Hf4Si3GeS4 [I-42m] by LDA => enthalpy of mixing ΔH_mix from the P4/nmm end members HfSiS and HfGeS 2.834 meV/atom